First-principles data

Compound & Space group & Case & Theory & Remark & Result \\
\hline
monoclinic Y$_5$ScN$_6$ & C2/m & - & r2SCAN meta-GGA & - & bulk modulus 174 GPa \\
hexagonal Mg$_3$BN$_3$(10-12)/orthorhombic GeS(100) interface & - & - & r2SCAN+rVV10 & - & shortest distance across 1.91 Å \\
rhombohedral Zr$_2$CN & R-3m & - & r2SCAN meta-GGA & - & density 6.88 g/cm³; energy above competing phases 8 meV/atom; cohesive energy 7.47 eV/atom; states at Fermi level 0.25 per eV per atom \\
orthorhombic LaMgNiN$_2$ & Pmmn & - & r2SCAN meta-GGA & the magnetic order is undecided & largest atomic moment 0.74 μB; magnetisation 0.15 T; size of the spin polarisation at Fermi level 99 %; lead of parallel spins over the best other order 1 meV per magnetic atom \\
NiPd4O5 & P42/m & temperature: 300 & HSE06 hybrid DFT & - & share of the heat-carrying phonons' scattering that is by four-phonon collisions at 300 K by the Boltzmann equation in HSE06 9.4 %; free path beyond which half of the heat is carried at 300 K by the Boltzmann equation in HSE06 225.9 nm; rise in the lattice thermal conductivity in HSE06 at 300 K with one isotope of each element 9.2 % \\
tetragonal HfTiFe$_2$Ir$_2$Al$_2$ & P-4m2 & Fe-57 Moessbauer spectrometry & r2SCAN meta-GGA & - & isomer shift against α-iron (Fe) 0.30 mm/s; quadrupole splitting (Fe) -0.04 mm/s; field gradient Vzz (Fe) -0.22 ×10²¹ V/m²; field gradient's asymmetry (Fe) 0.38 \\
tetragonal Ni$_4$Zn$_3$Al & I4/mmm & external pressure of 7.5 GPa & SevenNet-0 (machine-learned potential) & - & volume 11.6 Å³ per atom \\
tetragonal V$_2$WMn$_3$ & P4/mmm & - & r2SCAN + spin-orbit coupling & - & spin magnetisation 0.30 T \\
rhombohedral KCmSe$_2$ & R-3m & - & r2SCAN+rVV10 & - & electron density of states mass 1.8 m_e; effective density of conduction states at 300 K 6e+19 per cm³; distance to the next conduction band of its spin 0.00 eV; hole mass 0.96 m_e; hole density of states mass 1.6 m_e; effective density of valence states at 300 K 5.1e+19 per cm³ \\
tetragonal Hf$_2$ZrSi$_2$ & P4/mbm & - & r2SCAN meta-GGA & - & quadrupole coupling size (Zr) 4.61 MHz; highest NQR line (Zr) 1.38 MHz; field gradient Vzz (Si) 1.92 ×10²¹ V/m²; field gradient's asymmetry (Si) 0.66 \\
orthorhombic La$_2$Ni & Cmcm & - & r2SCAN meta-GGA & - & formation energy -0.18 eV per atom \\
orthorhombic Na$_2$CuPdF$_8$ & Cmmm & - & HSE06 hybrid DFT & - & sizes of the largest moments within atomic spheres (Cu) 0.80 μB \\